Computed values

Formula	Space group	Case	Theory	Site-to-site spread in ⁵⁷Fe isomer shift (δ_max − δ_min) [mm/s]	⁵⁷Fe Mössbauer quadrupole splitting ΔEQ [mm/s]
MnFe2SiN4	Pmn2_1, no. 31	element: Fe	r²SCAN	0.00	0.56